crystal & symmetry & theory & remark & m*_DOS,h (HSE06) [m0] \\
\hline
Ag3HgVO4 & P1 & HSE06 with spin-orbit coupling where it matters, at 300 K & - & 1.03 \\
anti-bixbyite Mg3As2 & - & HSE06 with spin-orbit coupling where it matters, at 300 K & - & 1.70 \\
Sr6PbFe4O10Br4Cl2 & Pmm2 & HSE06 with spin-orbit coupling where it matters, at 300 K & without spin-orbit coupling & 1.63 \\